Sr$_{2}$OsO$_{6}$H in #1; HSE06; calculated VBM–CBM gap 1.65 eV
Al$_{3}$CrY$_{3}$Si$_{2}$ in #189; r2SCAN; Drude plasma frequency 2.21 eV; RMS Fermi velocity 3.68 ×10⁵ m/s; ρ·λ 39.7 ×10⁻¹⁶ Ω m²; lowest plasma frequency ω$_{p}$ 1.25 eV; largest principal plasma frequency 3.38 eV; ρλ product along the best axis 17.9 ×10⁻¹⁶ Ω m²
MgB$_{2}$SiO$_{6}$ in #148; PBEsol; lowest zone-centre optic mode frequency (negative when imaginary) 288.2 cm⁻¹; average electronic part of the relative permittivity 3.166; lattice thermal conductivity at 300 K, averaged over x, y and z 23.20 W/m-K; lattice thermal conductivity perpendicular to the c axis at 300 K 27.34 W/m-K; κ$_{L}$ along the c axis at 300 K 14.93 W/m-K; κ$_{l}$,avg (300 K, no isotope scattering) 23.84 W/m-K
Ba$_{4}$TeSe$_{3}$ in #47; r²SCAN+rVV10; effective electron mass in the b direction 0.40 m₀; electron effective mass along [100] 0.43 m₀; electron effective mass along [001] 0.43 m₀
Sn$_{2}$CrF$_{6}$ in #2; r²SCAN+U+rVV10; calculated VBM–CBM gap 2.94 eV
VLaSrO$_{4}$ in #107; r²SCAN+U and HSE06 (remark: signs depend on the cell's orientation); piezoelectric strain constant d15 7.4 pC/N; piezoelectric strain constant d31 0.8 pC/N; piezoelectric strain constant d33 -1.0 pC/N
MnVTi in #74; r2SCAN; elastic modulus c$_{11}$ 224 GPa; elastic modulus c$_{12}$ 45.9 GPa; elastic modulus c$_{13}$ 33.9 GPa; elastic modulus c$_{22}$ 237 GPa; elastic modulus c$_{23}$ 91.0 GPa; elastic modulus c$_{33}$ 196 GPa
YbHF$_{10}$B$_{2}$ in #11; r2SCAN; n(H 1s) per atom summed over filled states 0.3; DOS-weighted average of E − E$_{VBM}$ over occupied H 1s states -6.54 eV; n(F 2p) per atom summed over filled states 5.5; DOS-weighted average of E − E$_{VBM}$ over occupied F 2p states -2.95 eV
AuLuSi in #186; HSE06; lowest zone-centre optic mode frequency (negative when imaginary) 76.33 cm⁻¹
In$_{2}$TiMg in #123; r²SCAN+rVV10; second-largest principal plasma energy ħω_p as a fraction of the largest 0.62; total solar absorptance of a smooth, flat surface 45 %; daylight transmittance at a film thickness of 10 nm 18 %; −ε$_{1}$/ε$_{2}$ at 633 nm 0.00; reflectivity R(λ = 633 nm) 51 %; reflectance difference between polarizations at 633 nm 8 points
Hg$_{4}$Ag$_{5}$P$_{8}$Cl$_{5}$ in #12; r2SCAN; DOS-weighted average of E − E$_{VBM}$ over occupied Cl 3p states -2.56 eV
Lu17MnAl6O36 in P1, (01-1) surface; r2SCAN; surface energy per unit area 1.69 J/m2
FePS in #14; r²SCAN+SOC (remark: The undoped crystal's own electrons and holes change the coefficient by 10 μV/K or more up to 10¹⁹ per cm³ at 600 K and up to 10²⁰ at 900 K, and the second set's often at heavier doping and lower temperature too. Those values, of which some even have their sign reversed, hang on the gap, and on giving electrons and holes the same relaxation time. r2SCAN usually makes a gap too narrow); undoped electrical conductivity over relaxation time along the best-conducting direction at 600 K 0.023 ×10¹⁸ per Ω m s; undoped electrical conductivity over relaxation time along the best-conducting direction at 900 K 0.33 ×10¹⁸ per Ω m s; undoped electrical conductivity over relaxation time along the second principal axis at 600 K 0.019 ×10¹⁸ per Ω m s; undoped electrical conductivity over relaxation time along the second principal axis at 900 K 0.28 ×10¹⁸ per Ω m s; lowest principal conductivity over scattering time at 600 K without doping 0.014 ×10¹⁸ per Ω m s; lowest principal conductivity over scattering time at 900 K without doping 0.21 ×10¹⁸ per Ω m s
Co2PdPt in Cmmm; r²SCAN+SOC; spin magnetization μ₀M 1.07 T
IrRu$_{3}$Sc$_{2}$ in #166; PBEsol+DMFT; largest screened d-shell local moment in the paramagnetic phase 0.137 μB; highest instantaneous on-site magnetic moment of the d electrons 1.548 μB; quasiparticle mass renormalization 1.155
CuPd3O4 in Cmmm, (010) surface; r²SCAN+rVV10; surface energy per unit area 1.62 J/m2
SnIn$_{8}$ in #139; r2SCAN; 5s-projected local density of states at the Fermi level per eV per indium atom 0.10; 5p-projected local density of states at the Fermi level per eV per indium atom 0.26; 5s-projected local density of states at the Fermi level per eV per tin atom 0.074; 5p-projected local density of states at the Fermi level per eV per tin atom 0.34
full-Heusler TiFe$_{2}$Ge in #225; r2SCAN; rigidity modulus 149 GPa; Young's modulus of elasticity 368 GPa
In$_{2}$TeSe$_{2}$ in #109, Se self-interstitial, in the growth that favours it most; r²SCAN+rVV10 with HSE06 band edges (remark: further charges may be stable); formation energy E$_{f}$ of the defect with charge 0 for a Fermi level at the top of the valence band 0.66 eV; formation energy E$_{f}$ of the defect with charge -2 for a Fermi level at the top of the valence band 4.58 eV
CoFe$_{2}$Mn, (11$\bar{2}$0)-oriented film, about 7 Å thick, with Re for the outermost Mn; MS-B86bl (remark: doubtful); calculated VBM–CBM gap 0.00 eV
Al$_{3}$Fe$_{2}$Mn in #65, at 4 GPa; WC; mean density of states in a window of roughly ±0.2 eV centred on E$_{F}$ 0.921 states/eV per atom; spin polarization near E$_{F}$ -68.82 %; highest spin magnetic moment among all atomic sites 2.060 μB
Rh$_{4}$CoCr$_{2}$V in #139; PBEsol (remark: doubtful); a 5.281 Å; cell parameter along the c axis 7.197 Å; theoretical density 10.35 g cm⁻³; nearest-neighbor distance averaged over all atoms 2.593 Å; distance from rhodium to the closest atom in its first coordination shell 2.593 Å; longest Rh–X distance (X = first-shell neighbor) 2.641 Å
GaMnCuS$_{4}$ in #91; r2SCAN; Bader volume averaged over Cu sites 13.6 Å^3; Bader volume averaged over Mn sites 9.2 Å^3; Bader volume averaged over Ga sites 10.2 Å^3; Bader volume averaged over S sites 22.1 Å^3
Sn$_{4}$Cu in #68; PBEsol; lowest zone-centre optic mode frequency (negative when imaginary) 35.14 cm⁻¹
In$_{3}$ScO$_{6}$ in #146; LDA (remark: doubtful: it includes the strain energy of another functional's geometry); ΔE$_{f}$ -2.41 eV atom⁻¹
Sc$_{10}$CsTe$_{12}$ in #11; r2SCAN; theoretical density 5.03 g cm⁻³; E$_{hull}$ (compound itself excluded from the hull) 6 meV atom⁻¹; cohesive energy E$_{c}$ 4.37 eV atom⁻¹; N(E$_{F}$) 0.58 per eV per atom
weberite calcium pyroantimonate, Si substitutional on Sb, site 4d at 0.25 0.25 0.75, in the growth that favours it most; r²SCAN with HSE06 band edges (remark: further charges may be stable); formation energy E$_{f}$ of the defect with charge 0 for a Fermi level at the top of the valence band 2.29 eV; formation energy E$_{f}$ of the defect with charge -1 for a Fermi level at the top of the valence band 3.70 eV
BaMnRuO6 in P312; r²SCAN+U (remark: has imaginary modes); largest imaginary phonon frequency -43 cm⁻¹
Sn$_{2}$NiLa in #63, +1.6% biaxial strain in the (001) plane; TASK; mean density of states in a window of roughly ±0.2 eV centred on E$_{F}$ 0.398 states/eV per atom
Ru$_{2}$LaSi$_{2}$N in #139; HSE06; calculated VBM–CBM gap 0.00 eV
Sr$_{2}$TiO$_{4}$(001) (K2NiF4 structure) covered by Sb(0001); r²SCAN+rVV10 (remark: this method failed a lab check: a work of adhesion's change between two substrates); ideal work of separation (W$_{sep}$) 0.34 J/m2; W$_{adh}$ (upper limit 2 × metal surface energy) 0.34 J/m2; contact angle θ 82 degrees
BaIrIn6 in P4/mmm; r2SCAN; reflectance (λ = 450 nm) 60 %; reflectance (λ = 550 nm) 55 %; reflectance (λ = 633 nm) 54 %; reflectance (λ = 650 nm) 53 %